formula, space group, theory, result
tetragonal MgBeS2, I-42d, r2SCAN meta-GGA, magnesium phonon band centre 267 1/cm; beryllium phonon band centre 468 1/cm; sulfur phonon band centre 264 1/cm
rhombohedral Ba2SeS, R-3m, r2SCAN+rVV10, barium phonon band centre 88 1/cm; selenium phonon band centre 112 1/cm; sulfur phonon band centre 172 1/cm
orthorhombic YScO3, Ibca, r2SCAN meta-GGA, yttrium phonon band centre 208 1/cm; scandium phonon band centre 270 1/cm; oxygen phonon band centre 414 1/cm
triclinic BaBiO(AsO4), P-1, r2SCAN meta-GGA, barium phonon band centre 101 1/cm; bismuth phonon band centre 107 1/cm; arsenic phonon band centre 322 1/cm; oxygen phonon band centre 412 1/cm
tetragonal FeAl2O4, I4_1/amd, r2SCAN+U, iron phonon band centre 209 1/cm; aluminum phonon band centre 419 1/cm; oxygen phonon band centre 507 1/cm
Al2Te5, I4/m, r2SCAN+rVV10, aluminum phonon band centre 271 1/cm; tellurium phonon band centre 98 1/cm
Cs3RhO3, Cmcm, r2SCAN+rVV10, cesium phonon band centre 67 1/cm; rhodium phonon band centre 186 1/cm; oxygen phonon band centre 340 1/cm
Gd3AuO6, P-1, r2SCAN meta-GGA, gadolinium phonon band centre 135 1/cm; gold phonon band centre 154 1/cm; oxygen phonon band centre 410 1/cm